## Ni3Cu in P-6m2
r2SCAN results
absorptive part of the interband relative permittivity at 3 eV: 9.8
absorptive part of the interband relative permittivity at 5 eV: 4.5

## Bi2Mg in I4/mmm
r2SCAN+rVV10 results
absorptive part of the interband relative permittivity at 3 eV: 12
absorptive part of the interband relative permittivity at 5 eV: 8.4

## Al6GaAg3 in P-3m1
r2SCAN results
absorptive part of the interband relative permittivity at 3 eV: 9.4
absorptive part of the interband relative permittivity at 5 eV: 2.1

## V3W2Cr4 in P-3m1
r2SCAN results
absorptive part of the interband relative permittivity at 3 eV: 25
absorptive part of the interband relative permittivity at 5 eV: 16

## CaCoZnGa2 in P4/mmm
r2SCAN results
absorptive part of the interband relative permittivity at 0.5 eV: 11
absorptive part of the interband relative permittivity at 0.75 eV: 9.0
absorptive part of the interband relative permittivity at 1 eV: 8.7
absorptive part of the interband relative permittivity at 1.25 eV: 13
absorptive part of the interband relative permittivity at 1.5 eV: 12
absorptive part of the interband relative permittivity at 2 eV: 17

## Nd2Te5 in Cmcm
r2SCAN+rVV10 results
absorptive part of the interband relative permittivity at 3 eV: 7.4
absorptive part of the interband relative permittivity at 5 eV: 10

## Hf4ScN4 in I4/m
r2SCAN results
absorptive part of the interband relative permittivity at 3 eV: 6.6
absorptive part of the interband relative permittivity at 5 eV: 4.2

## RhNi2Mn in P4/mmm
r2SCAN results
absorptive part of the interband relative permittivity at 0.5 eV: 52
absorptive part of the interband relative permittivity at 0.75 eV: 44
absorptive part of the interband relative permittivity at 1 eV: 48
absorptive part of the interband relative permittivity at 1.25 eV: 37
absorptive part of the interband relative permittivity at 1.5 eV: 33
absorptive part of the interband relative permittivity at 2 eV: 23

## MgSc2C in P63/mmc
r2SCAN results
absorptive part of the interband relative permittivity at 3 eV: 6.6
absorptive part of the interband relative permittivity at 5 eV: 5.3

## BiGa2Pt2 in I4/mmm
r2SCAN results
absorptive part of the interband relative permittivity at 3 eV: 12
absorptive part of the interband relative permittivity at 5 eV: 8.1

## Ga4Au6La in P-6m2
r2SCAN results
absorptive part of the interband relative permittivity at 0.5 eV: 88
absorptive part of the interband relative permittivity at 0.75 eV: 66
absorptive part of the interband relative permittivity at 1 eV: 46
absorptive part of the interband relative permittivity at 1.25 eV: 38
absorptive part of the interband relative permittivity at 1.5 eV: 30
absorptive part of the interband relative permittivity at 2 eV: 18

## Sn5Al2Ca5 in C2/m
r2SCAN results
absorptive part of the interband relative permittivity at 0.5 eV: 37
absorptive part of the interband relative permittivity at 0.75 eV: 42
absorptive part of the interband relative permittivity at 1 eV: 30
absorptive part of the interband relative permittivity at 1.25 eV: 25
absorptive part of the interband relative permittivity at 1.5 eV: 24
absorptive part of the interband relative permittivity at 2 eV: 22

## AlSr2Ge3 in Fmmm
r2SCAN results
absorptive part of the interband relative permittivity at 0.5 eV: 39
absorptive part of the interband relative permittivity at 0.75 eV: 33
absorptive part of the interband relative permittivity at 1 eV: 26
absorptive part of the interband relative permittivity at 1.25 eV: 15
absorptive part of the interband relative permittivity at 1.5 eV: 12
absorptive part of the interband relative permittivity at 2 eV: 11

## AlGeTe3 in Cmc21
r2SCAN+rVV10 results
absorptive part of the interband relative permittivity at 0.5 eV: 11
absorptive part of the interband relative permittivity at 0.75 eV: 9.8
absorptive part of the interband relative permittivity at 1 eV: 9.3
absorptive part of the interband relative permittivity at 1.25 eV: 9.1
absorptive part of the interband relative permittivity at 1.5 eV: 5.5
absorptive part of the interband relative permittivity at 2 eV: 4.1

## Pd2SbTe2 in C2/m
r2SCAN results
absorptive part of the interband relative permittivity at 3 eV: 9.4
absorptive part of the interband relative permittivity at 5 eV: 5.1

## ScYCTe in P-3m1
r2SCAN results
absorptive part of the interband relative permittivity at 3 eV: 7.3
absorptive part of the interband relative permittivity at 5 eV: 9.2

## Sr2InAs2 in Cmc21
r2SCAN+rVV10 results
absorptive part of the interband relative permittivity at 0.5 eV: 3.5
absorptive part of the interband relative permittivity at 0.75 eV: 3.2
absorptive part of the interband relative permittivity at 1 eV: 3.0
absorptive part of the interband relative permittivity at 1.25 eV: 4.8
absorptive part of the interband relative permittivity at 1.5 eV: 5.9
absorptive part of the interband relative permittivity at 2 eV: 5.5

## CuZn2Ga in Pmmn
r2SCAN results
absorptive part of the interband relative permittivity at 0.5 eV: 96
absorptive part of the interband relative permittivity at 0.75 eV: 61
absorptive part of the interband relative permittivity at 1 eV: 44
absorptive part of the interband relative permittivity at 1.25 eV: 39
absorptive part of the interband relative permittivity at 1.5 eV: 35
absorptive part of the interband relative permittivity at 2 eV: 36

## Y2Ru3Pt in R-3m
r2SCAN results
absorptive part of the interband relative permittivity at 0.5 eV: 61
absorptive part of the interband relative permittivity at 0.75 eV: 62
absorptive part of the interband relative permittivity at 1 eV: 65
absorptive part of the interband relative permittivity at 1.25 eV: 58
absorptive part of the interband relative permittivity at 1.5 eV: 55
absorptive part of the interband relative permittivity at 2 eV: 34

## SnHf4GeN2 in P-6m2
r2SCAN results
absorptive part of the interband relative permittivity at 3 eV: 15
absorptive part of the interband relative permittivity at 5 eV: 7.7

## LaPt2CuZn in I-4m2
r2SCAN results
absorptive part of the interband relative permittivity at 3 eV: 15
absorptive part of the interband relative permittivity at 5 eV: 6.3

## Bi4Y5Se in I4/m
r2SCAN+rVV10 results
absorptive part of the interband relative permittivity at 0.5 eV: 2.2
absorptive part of the interband relative permittivity at 0.75 eV: 1.3
absorptive part of the interband relative permittivity at 1 eV: 2.9
absorptive part of the interband relative permittivity at 1.25 eV: 6.9
absorptive part of the interband relative permittivity at 1.5 eV: 7.6
absorptive part of the interband relative permittivity at 2 eV: 11

## ZnIr2Ca3 in R-3c
r2SCAN results
absorptive part of the interband relative permittivity at 3 eV: 7.7
absorptive part of the interband relative permittivity at 5 eV: 5.9

## MgZr2Ga9 in P4/mmm
r2SCAN results
absorptive part of the interband relative permittivity at 3 eV: 17
absorptive part of the interband relative permittivity at 5 eV: 8.0

## Ba2Pd4In5 in Fmmm
r2SCAN results
absorptive part of the interband relative permittivity at 0.5 eV: 95
absorptive part of the interband relative permittivity at 0.75 eV: 52
absorptive part of the interband relative permittivity at 1 eV: 30
absorptive part of the interband relative permittivity at 1.25 eV: 22
absorptive part of the interband relative permittivity at 1.5 eV: 17
absorptive part of the interband relative permittivity at 2 eV: 8.6

## CaRhPtAl5 in Imm2
r2SCAN results
absorptive part of the interband relative permittivity at 3 eV: 11
absorptive part of the interband relative permittivity at 5 eV: 6.5

## Ni3Ca5 in I4/mcm
r2SCAN results
absorptive part of the interband relative permittivity at 0.5 eV: 65
absorptive part of the interband relative permittivity at 0.75 eV: 42
absorptive part of the interband relative permittivity at 1 eV: 30
absorptive part of the interband relative permittivity at 1.25 eV: 23
absorptive part of the interband relative permittivity at 1.5 eV: 21
absorptive part of the interband relative permittivity at 2 eV: 14

## Pa3AcRb4O12 in Im-3m
r2SCAN results
absorptive part of the interband relative permittivity at 0.5 eV: 5.4
absorptive part of the interband relative permittivity at 0.75 eV: 0.62
absorptive part of the interband relative permittivity at 1 eV: 0.17
absorptive part of the interband relative permittivity at 1.25 eV: 0.48
absorptive part of the interband relative permittivity at 1.5 eV: 0.85
absorptive part of the interband relative permittivity at 2 eV: 0.61

## CuNi4La in Cmmm
r2SCAN results
absorptive part of the interband relative permittivity at 3 eV: 11
absorptive part of the interband relative permittivity at 5 eV: 7.7

## Zn2RhLa2 in C2/m
r2SCAN results
absorptive part of the interband relative permittivity at 0.5 eV: 67
absorptive part of the interband relative permittivity at 0.75 eV: 52
absorptive part of the interband relative permittivity at 1 eV: 42
absorptive part of the interband relative permittivity at 1.25 eV: 31
absorptive part of the interband relative permittivity at 1.5 eV: 26
absorptive part of the interband relative permittivity at 2 eV: 14

## quaternary Heusler CoFeMnGe
r2SCAN results
absorptive part of the interband relative permittivity at 3 eV: 32
absorptive part of the interband relative permittivity at 5 eV: 7.7

## Sn3CuBa in I4mm
r2SCAN results
absorptive part of the interband relative permittivity at 0.5 eV: 42
absorptive part of the interband relative permittivity at 0.75 eV: 52
absorptive part of the interband relative permittivity at 1 eV: 27
absorptive part of the interband relative permittivity at 1.25 eV: 23
absorptive part of the interband relative permittivity at 1.5 eV: 26
absorptive part of the interband relative permittivity at 2 eV: 22